We ran DFT (LDA) on Cs₂CuCl₄ (Pnma) and found that its bulk modulus K is 19 GPa. Experimentally, it has a bulk modulus of 15 GPa.

When As₂SSe₂ (C2/m) is calculated with rVV10, the bulk modulus K is 29 GPa.

We ran DFT (r2SCAN) on monoclinic RbTaO₃ and found that its bulk modulus K is 76 GPa.

When Sc₈C₅ (C2/m) is calculated with DFT (r2SCAN), the bulk modulus K is 101 GPa.

When layered LiCoO2 (R-3m) is calculated with vdW-DF3-opt2, Reuss's bound, as under hydrostatic pressure, the bulk modulus K is 150 GPa. Experimentally, it has a bulk modulus of 149 GPa.

We ran HSE12s+SOC on RbTlSe (R3m) and found that its bulk modulus K is 15 GPa.

We ran PET-OMat-S+D3(BJ) (machine-learned potential) on CsZnP (P-6m2) and found that its bulk modulus K is 36 GPa.

When SrLaZn2 (P4/mmm) is calculated with DFT (r2SCAN), the bulk modulus K is 37 GPa.

When Ti4MnN2 (Cmcm) is calculated with DFT (r2SCAN), the bulk modulus K is 174 GPa.

We ran PET-OMAD-S (machine-learned potential) on In5P2Sb3 (Imm2) and found that its bulk modulus K is 48 GPa.

We ran r²SCAN+rVV10 on TlZr4Te5 (P-6m2) and found that its bulk modulus K is 70 GPa.

We ran DFT (r2SCAN) on Y₂Pd₁₂Si₇ (P3̄) and found that its bulk modulus K is 164 GPa.